Simulation summary

tetragonal PbZnSe2 (No. 122) by WC -> unit cell volume (16 atoms) 415.2 Å³
tetragonal Zn2InAl2 (No. 139) by LDA -> unit-cell volume (Z = 2) 175.4 Å³, volume per atom 17.54 Å³